Calculated properties

1. CoH5Mg2 (No. 129), conduction-band electrons: HSE06+SOC thermopower at 900 K for a doping level of 1e+18 cm⁻³ -660 μV K⁻¹, thermopower at 900 K for a doping level of 1e+19 cm⁻³ -464 μV K⁻¹, thermopower at 900 K for a doping level of 1e+20 cm⁻³ -270 μV K⁻¹, thermopower at 900 K for a doping level of 1e+21 cm⁻³ -106 μV K⁻¹
2. N5Si3Y (No. 19), p-type transport: HSE06+SOC thermopower at 900 K for a doping level of 1e+18 cm⁻³ 806 μV K⁻¹, thermopower at 900 K for a doping level of 1e+19 cm⁻³ 608 μV K⁻¹, thermopower at 900 K for a doping level of 1e+20 cm⁻³ 409 μV K⁻¹, thermopower at 900 K for a doping level of 1e+21 cm⁻³ 211 μV K⁻¹
3. HfO4Zn2 (No. 12), p-type transport: HSE06+SOC thermopower at 900 K for a doping level of 1e+18 cm⁻³ 826 μV K⁻¹, thermopower at 900 K for a doping level of 1e+19 cm⁻³ 628 μV K⁻¹, thermopower at 900 K for a doping level of 1e+20 cm⁻³ 431 μV K⁻¹, thermopower at 900 K for a doping level of 1e+21 cm⁻³ 246 μV K⁻¹
4. O2Pr2Se (No. 164), conduction-band electrons: r²SCAN+SOC thermopower at 900 K for a doping level of 1e+18 cm⁻³ -640 μV K⁻¹, thermopower at 900 K for a doping level of 1e+19 cm⁻³ -442 μV K⁻¹, thermopower at 900 K for a doping level of 1e+20 cm⁻³ -249 μV K⁻¹, thermopower at 900 K for a doping level of 1e+21 cm⁻³ -94 μV K⁻¹